{"formula": "yuanjiangite (AuSn)", "xc": "PET-OMat-S (machine-learned potential)", "unit cell volume (Z = 2) [Å³]": 95.45}
{"formula": "NaZn2AlSe4", "sg": "I-42m", "xc": "SG4", "unit cell volume (16 atoms) [Å³]": 388.0}
{"formula": "SrCr2O4", "sg": "Fd-3m, cubic", "xc": "r2SCAN", "unit cell volume [Å³]": 698.3, "number of formula units Z": 8}
{"formula": "LaCuAs2", "sg": "R-3m", "xc": "PBEsol", "unit cell volume (hexagonal axes) [Å³]": 244.1, "number of formula units Z": 3}